Computed values

crystal & symmetry & theory & remark & total magnetic moment per formula unit [μB] \\
\hline
LaMn$_{3}$Ni$_{3}$ & P6$_{3}$/mmc & DFT-r2SCAN & - & 0.00 \\
Fe$_{8}$Mn$_{3}$O$_{16}$Zn & R3m & r2SCAN+U & - & 25.00 \\
MnZn$_{3}$ & P6$_{3}$/mmc & DFT (LDA) & - & 2.59 \\
C$_{3}$Hf$_{8}$N$_{2}$ & R$\bar{3}$m & DFT-r2SCAN & - & 0.00 \\
Br$_{12}$PtSc$_{7}$ & R$\bar{3}$ & r2SCAN+rVV10 & - & 1.0 \\
Ta2RuPd2 & Immm & DFT-PBE & - & 0.00 \\
B$_{3}$NiTiW$_{2}$ & Cmcm & r2SCAN+rVV10 & - & 0.00 \\
Fe3GaO6 & R-3 & r2SCAN+U & - & 0.00 \\
CoF$_{5}$Sc & Cmcm & DFT-r2SCAN & - & 0.00 \\
CrNi$_{3}$Se$_{4}$ & P$\bar{4}$3m & DFT-r2SCAN & - & 0.00 \\
rock-salt MnO & Fm-3m & DFT-HSE06 & - & 0.00 \\
Lu$_{2}$O$_{4}$Zn & P$\bar{3}$m1 & DFT-r2SCAN & - & 0.00 \\
Pd2SnAs & P21/c & DFT-r2SCAN & - & 0.00 \\
GeO$_{6}$Th$_{2}$ & Ccce & DFT-r2SCAN & - & 0.00 \\
Co$_{3}$O$_{5}$Zr & Pca2$_{1}$ & r2SCAN+U & - & 0.00 \\
AuMg$_{3}$Pd$_{4}$ & Pmmm & DFT-r2SCAN & - & 0.00 \\
Pt$_{3}$SiY$_{4}$ & P2$_{1}$/m & DFT-r2SCAN & - & 0.00 \\
ZnAlNOF6 & Pnma & DFT-r2SCAN & - & 0.00 \\
Cu$_{2}$Mg$_{2}$Pt$_{21}$Ti$_{3}$ & R$\bar{3}$m & DFT-r2SCAN & - & 0.00 \\
iron monoaluminide (FeAl) & Imma & WC & other calculations of this phase find no net moment & 1.81 \\
CaHgO$_{2}$ & R$\bar{3}$m & DFT-r2SCAN & - & 0.00 \\
InTe$_{2}$Zr & R3m & r2SCAN+rVV10 & - & 0.00 \\
Cl$_{5}$PSr$_{4}$ & Immm & r2SCAN+rVV10 & - & 0.00 \\
Sr6VMn3O14 & Amm2 & PBE+U & another spin order may be lower & 3.05 \\